| formula | space group | system | measured | method | remark | result |
|---|---|---|---|---|---|---|
| tetragonal Pd5Y4La | P4/mmm | - | - | DFT (r2SCAN) | - | energy above hull (E_hull) 43 meV atom⁻¹; cohesive energy of the solid 4.95 eV atom⁻¹; electronic DOS g(E_F) 0.62 per eV per atom; unenhanced Sommerfeld coefficient γ 14.5 mJ/(mol K²); mass density 7.75 g/cm3 |
| orthorhombic Zr2Y | Cmcm | - | - | DFT (r2SCAN) | - | energy above hull (E_hull) 74 meV atom⁻¹; cohesive energy of the solid 5.09 eV atom⁻¹; electronic DOS g(E_F) 0.87 per eV per atom; unenhanced Sommerfeld coefficient γ 6.15 mJ/(mol K²); mass density 5.73 g/cm3 |
| tetragonal Rh2MgLa2 | P4/mbm | - | - | DFT (r2SCAN) | - | energy above hull (E_hull) 69 meV atom⁻¹; cohesive energy of the solid 4.72 eV atom⁻¹; electronic DOS g(E_F) 0.29 per eV per atom; unenhanced Sommerfeld coefficient γ 3.40 mJ/(mol K²); mass density 7.16 g/cm3 |
| orthorhombic RhCo2Mo | Cmcm | - | - | DFT (r2SCAN) | - | energy above hull (E_hull) 70 meV atom⁻¹; cohesive energy of the solid 5.16 eV atom⁻¹; electronic DOS g(E_F) 0.54 per eV per atom; unenhanced Sommerfeld coefficient γ 5.04 mJ/(mol K²); mass density 10.53 g/cm3 |
| triclinic Cu2AgBaCl6 | P-1 | - | - | r2SCAN+U+rVV10 | - | energy above hull (E_hull) 116 meV atom⁻¹; electronic DOS g(E_F) 0.42 per eV per atom; unenhanced Sommerfeld coefficient γ 9.9 mJ/(mol K²); mass density 3.68 g/cm3 |
| orthorhombic Cr4N | Cmmm | at p = 5 GPa | - | PBEsol+DMFT | - | electronic specific-heat coefficient γ 19.645 mJ/(mol K²) |
| tetragonal WOCl4 | I4 | - | standard entropy = 173 J/(mol K) (298 K) | r2SCAN+rVV10 | - | vibrational entropy at 50 K 28.8 J/(mol K); vibrational entropy at 100 K 70.8 J/(mol K); vibrational entropy at 200 K 138.6 J/(mol K); vibrational entropy at 298 K 187.8 J/(mol K); vibrational entropy at 600 K 283.8 J/(mol K); vibrational entropy at 1000 K 358.2 J/(mol K) |
| tetragonal ZnTi | P4/mmm | - | - | DFT (r2SCAN) | - | energy above hull (E_hull) 0.0 meV atom⁻¹; cohesive energy of the solid 3.34 eV atom⁻¹; electronic DOS g(E_F) 0.50 per eV per atom; unenhanced Sommerfeld coefficient γ 2.38 mJ/(mol K²); mass density 6.12 g/cm3 |
| CoNi3 | R-3m | - | - | PBEsol+DMFT | - | electronic specific-heat coefficient γ 65.52 mJ/(mol K²) |
| amorphous Nb-Ti-W-Si-O (cation ratio Nb:Ti:W:Si = 68:14:11:7) | - | - | - | r2SCAN+rVV10 | a learned potential made the glass; the cells have voids | S_vib at T = 300 K 2.32 k_B per atom; zero-point vibrational energy 74.6 meV atom⁻¹ |
| hexagonal ScBe5 | P6/mmm | - | - | DFT (PBEsol) | - | entropy S at T = 298.15 K 75.90 J/(mol K) |
| amorphous Zr-Ta-Lu-O (cation ratio Zr:Ta:Lu = 53:40:7) | - | - | - | r2SCAN+rVV10 | a learned potential made the glass | S_vib at T = 300 K 2.39 k_B per atom; zero-point vibrational energy 69.2 meV atom⁻¹ |
| orthorhombic CaSeO4 | Cmce | - | - | DFT (r2SCAN) | - | Cv (T = 50 K) 20.4 J/(mol K); Cv (T = 100 K) 52.8 J/(mol K); Cv (T = 200 K) 90.6 J/(mol K); Cv (T = 298 K) 110.4 J/(mol K); Cv (T = 600 K) 135.6 J/(mol K); Cv (T = 1000 K) 144.0 J/(mol K) |
| trigonal Cs3Sb2Br9 | P-3m1 | - | - | r2SCAN+rVV10 | - | vibrational entropy at 50 K 207 J/(mol K); vibrational entropy at 100 K 398 J/(mol K); vibrational entropy at 200 K 623 J/(mol K); vibrational entropy at 298 K 759 J/(mol K); vibrational entropy at 600 K 1001 J/(mol K); vibrational entropy at 1000 K 1179 J/(mol K) |
| rhombohedral Co4ScGe6 | R-3m | double counting: fixed, bands: pbesol, kelvin: 600 | - | PBEsol+DMFT at 600 K with a fixed double counting | - | magnetic-ion share of the DMFT DOS at the gap edge where that share is smaller (0 if gapless or if a wide band sets the gap) 0.00 %; electronic heat capacity coefficient by DMFT 21.6 mJ/(mol K²) |
| Ta4Cr3 | P6/mmm | - | - | PBEsol+DMFT | - | electronic specific-heat coefficient γ 16.072 mJ/(mol K²) |
| Mn2Ni3As | R-3m | - | - | DFT (r2SCAN) | - | energy above hull (E_hull) 15 meV atom⁻¹; cohesive energy of the solid 4.19 eV atom⁻¹; electronic DOS g(E_F) 0.33 per eV per atom; unenhanced Sommerfeld coefficient γ 4.68 mJ/(mol K²); mass density 7.90 g/cm3 |
| Sn6Fe4Y | - | (001) film, ca. 9 Å thick, in the ordered crystal's own setting, outermost Sn sites occupied by Si | - | PBEsol+DMFT | - | electronic specific-heat coefficient γ 174.9 mJ/(mol K²) |
| Hf2Rh5PtB | Cm | - | - | r2SCAN, quasi-harmonic to first order, at constant pressure, with the electrons' part, if any | - | C_p(300 K) from r2SCAN 212.4 J/(mol K) |
| triclinic Nb4W | P-1 | - | - | PBEsol+DMFT | - | electronic specific-heat coefficient γ 14.130 mJ/(mol K²) |
| monoclinic Co3C2O10Se2 | C2/m | - | - | r2SCAN+U | - | Cv (T = 50 K) 53 J/(mol K); Cv (T = 100 K) 136 J/(mol K); Cv (T = 200 K) 238 J/(mol K); Cv (T = 298 K) 296 J/(mol K); Cv (T = 600 K) 371 J/(mol K); Cv (T = 1000 K) 401 J/(mol K) |
| monoclinic NbOBr2 | C2 | - | - | r2SCAN+rVV10 | - | vibrational entropy at 50 K 15.6 J/(mol K); vibrational entropy at 100 K 44.8 J/(mol K); vibrational entropy at 200 K 93.2 J/(mol K); vibrational entropy at 298 K 127.2 J/(mol K); vibrational entropy at 600 K 192.4 J/(mol K); vibrational entropy at 1000 K 242.4 J/(mol K) |
| BaSrCa2Te4 | P2/m | - | - | r2SCAN+rVV10 | - | vibrational entropy at 50 K 57.6 J/(mol K); vibrational entropy at 100 K 151.2 J/(mol K); vibrational entropy at 200 K 274.4 J/(mol K); vibrational entropy at 298 K 351.2 J/(mol K); vibrational entropy at 600 K 488.8 J/(mol K); vibrational entropy at 1000 K 590.4 J/(mol K) |
| tetragonal V4W | I4/m | - | - | PBEsol+DMFT | - | electronic specific-heat coefficient γ 20.085 mJ/(mol K²) |